DFT results

r2SCAN+rVV10 predicts that HgBiAs (P3m1) has a net magnetic moment μ of 0.00 μB/atom.
r2SCAN meta-GGA gives anti-Ruddlesden–Popper Ba4As2O (I4/mmm) a net magnetic moment μ of 0.00 μB/atom.
r2SCAN meta-GGA gives Ti2NiB2 (Cmmm) a net magnetic moment μ of 0.00 μB/atom.
HSE06 hybrid DFT gives hexagonal holmium manganite (P63cm) (remark: 4f moments left out) a net magnetic moment μ of 0.27 μB/atom.